Calculated properties

crystal & symmetry & theory & result \\
\hline
PbGeS2 & Pmc2_1, #26 & optB88-vdW & unit cell volume 199.4 Å³; number of formula units Z 2 \\
wurtzite HgTe & - & r²SCAN & cell volume V (Z = 2) 142.5 Å³ \\
Cd3ZnO4 & Pmn2_1, #31 & r²SCAN & cell volume V 240.3 Å³; number of formula units Z 2 \\
SnGeF4 & C2221 & SevenNet-0 (machine-learned potential) & unit cell volume 434.1 Å³; number of atoms in the cell 24 \\